{"formula": "KPuCl5 (potassium plutonium chloride)", "sg": "C2/c", "xc": "r²SCAN+U", "E_VBM − E_VBM(opposite spin) [eV]": 0.34, "spin splitting between the conduction band edges [eV]": 1.04}
{"formula": "TiRh3Ga2 intermetallic", "sg": "Cmmm", "xc": "DFT-r2SCAN", "second-order elastic constant C44 [GPa]": 89.3, "second-order elastic constant C55 [GPa]": 89.2, "second-order elastic constant C66 [GPa]": 111}
{"formula": "Ti6Co2Ir intermetallic", "sg": "Immm", "xc": "DFT-r2SCAN", "bare plasma frequency ωpl [eV]": 1.62, "vF,rms [×10⁵ m/s]": 1.21, "ρλ [×10⁻¹⁶ Ω m²]": 25.6, "lowest plasma frequency ωp [eV]": 1.57, "largest intraband plasma frequency [eV]": 1.69, "ρλ product along the best axis [×10⁻¹⁶ Ω m²]": 23.9}
{"formula": "MoCrAl2B2 (molybdenum chromium aluminum boride)", "sg": "Amm2", "xc": "DFT-r2SCAN", "average QTAIM charge of Mo [e]": -0.27, "average QTAIM charge of Cr [e]": 0.22, "average QTAIM charge of Al [e]": 1.05, "average QTAIM charge of B [e]": -1.03}
{"formula": "GeLaNO2", "sg": "Imma", "xc": "DFT-HSE06", "theoretical minimum direct band gap [eV]": 2.172}
{"formula": "DyAgSn intermetallic", "sg": "P6_3mc", "xc": "DFT-r2SCAN", "E_f [eV atom⁻¹]": -0.7}
{"formula": "ZnTi2O4", "sg": "Fd-3m", "case": "-2% biaxial strain in the (111) plane", "xc": "DFT-r2SCAN", "electronic DOS in a window of about ±0.4 eV centered on the Fermi energy [states/eV per atom]": 0.560, "strain energy [meV per atom]": 6.558, "average in-plane stress (tensile positive) [GPa]": -4.849}
{"formula": "BiRhTe (bismuth rhodium telluride)", "sg": "P2_13", "xc": "DFT-r2SCAN", "theoretical direct band gap [eV]": 0.50, "theoretical E_gap with SO coupling [eV]": 0.16}
{"formula": "Cl4ErH2Pr", "sg": "P-6m2", "case": "erbium on the praseodymium site, in equilibrium with the competing phases the host would decompose into", "xc": "r²SCAN+rVV10 with HSE06 band edges", "remark": "Its formation energy is below zero at every Fermi level, so either the crystal takes up this defect in bulk, or a competing phase that would limit it isn't listed", "formation energy at the VBM for charge state +1 [eV]": -1.19, "formation energy at the VBM for charge state 0 [eV]": -0.13}
{"formula": "pyrite-type MgO2", "case": "oxygen vacancy, in equilibrium with the competing phases the host would decompose into", "xc": "r²SCAN with HSE06 band edges", "E_form (EF at midgap) [eV]": 1.04}
{"formula": "Sc6N5 (scandium nitride)", "sg": "C2/m", "xc": "DFT-r2SCAN", "frequency shift per unit pressure of the highest Gamma-point phonon [cm⁻¹ per GPa]": 3.77, "Grüneisen parameter γ of the highest Γ-point mode": 1.09, "pressure slope dν/dP of the highest-wavenumber Raman band [cm⁻¹ per GPa]": 3.78, "lowest mode Grüneisen parameter among Γ-point phonons above 50 cm⁻¹": 1.09, "bulk modulus from hydrostatic compression [GPa]": 174, "highest zone-centre vibrational wavenumber excluding the longitudinal-optical (LO) shift [1/cm]": 601}
{"formula": "Sc3In2AgSe8", "sg": "R3m", "xc": "DFT-r2SCAN", "lowest zone-centre optic mode frequency (negative when imaginary) [1/cm]": 46.68}
{"formula": "Sr3SnS", "sg": "Pm-3m", "xc": "vdW-DF2", "modulus of rigidity (Hill average) [GPa]": 19.16, "polycrystalline Young's modulus (Hill) [GPa]": 47.25, "c11 [GPa]": 74.08, "c12 [GPa]": 7.20, "c44 [GPa]": 12.96, "VRH Poisson's ratio": 0.233}
{"formula": "Hf3N2O3", "sg": "Cmcm", "case": "nitrogen vacancy", "xc": "r²SCAN with HSE06 band edges", "remark": "further charges may be stable", "unpaired-electron count n_unp at a net charge of +3": 0.00, "unpaired-electron count n_unp at a net charge of +2": 1, "unpaired-electron count n_unp at a net charge of +1": 0.00, "unpaired-electron count n_unp at a net charge of 0": 1, "unpaired-electron count n_unp at a net charge of -1": 2, "unpaired-electron count n_unp at a net charge of -3": 2}
{"formula": "Ni4InGe3", "sg": "Im-3m", "xc": "PET-OMat-S (machine-learned potential)", "modulus of rigidity (Hill average) [GPa]": 13.18, "polycrystalline Young's modulus (Hill) [GPa]": 38.17, "c11 [GPa]": 137.2, "c12 [GPa]": 115.8, "c44 [GPa]": 15.13, "VRH Poisson's ratio": 0.448}
{"formula": "ZnTiNb2O8 (zinc titanium niobium oxide)", "sg": "P2", "xc": "r²SCAN+rVV10", "shear modulus of elasticity [GPa]": 65, "Young's modulus [GPa]": 174}
{"formula": "I4/mmm Hf3Te2 (001)/F-43m InSb (110) stack", "xc": "r²SCAN+rVV10", "remark": "this method failed a lab check: work of separation", "work of separation [J/m²]": 0.26}
{"formula": "MgBeC4 (magnesium beryllium carbide)", "sg": "Cmmm", "xc": "PET-MAD-S 1.6 (machine-learned potential)", "remark": "without LO-TO splitting", "highest-frequency Γ mode without LO–TO splitting [1/cm]": 1964}
{"formula": "Y2AgTe", "sg": "Cmcm", "xc": "DFT-HSE06", "theoretical energy gap [eV]": 0.0}
{"formula": "CuAu(101) on MoB2(10−14) (rhombohedral MoB2 structure)", "xc": "r²SCAN+rVV10", "work of separation [J/m²]": 2.72, "min(W_sep, 2γ_metal) [J/m²]": 2.72, "Young–Dupré contact angle [°]": 21, "interfacial spacing d [Å]": 1.81}
{"formula": "Mg8Ag2Au intermetallic", "sg": "C2/m", "xc": "DFT-r2SCAN", "DOS(EF) (with SOC) [per eV per atom]": 0.31}
{"formula": "As2Ga3LiTe2", "sg": "P-4m2", "xc": "DFT-r2SCAN", "bulk modulus B0 [GPa]": 46}
{"formula": "SrMgIn2", "sg": "Fm-3m", "xc": "PET-OMAD-S (machine-learned potential)", "lowest zone-centre optic mode frequency (negative when imaginary) [1/cm]": 82.09}
{"formula": "SrSn3Cl8 (strontium tin chloride)", "sg": "Pm-3m", "xc": "r²SCAN+rVV10", "nearest-neighbour Sn–Cl distance [Å]": 2.98, "nearest-neighbour Sr–Cl distance [Å]": 2.99}